- CuAl8 in I4/mmm, +2% biaxial strain in the (001) plane: r²SCAN strain normal to the (001) plane -1.339 %
- MgNiO2 in I41/amd, +1% biaxial strain in the (001) plane: HSE (remark: not the ground state) strain normal to the (001) plane -0.625 %
- BeZn4S5 in I-4m2, (001) plane strained biaxially by +2.4%: r²SCAN strain normal to the (001) plane -2.700 %
- Ag2Bi2ZrO4Se2 in I4/mmm, -1.5% biaxial strain in the (001) plane: r²SCAN strain normal to the (001) plane 1.181 %
- PdCuAsO in P4/nmm, (001) plane strained biaxially by +0.75%: r²SCAN strain normal to the (001) plane -0.903 %
- LaCuAl2Ga in I4mm, (001) plane strained biaxially by +1.5%: r²SCAN strain normal to the (001) plane -1.443 %
- LaPtIn4Ga2 in P4/mmm, (001) plane strained biaxially by +3%: r²SCAN strain normal to the (001) plane -2.868 %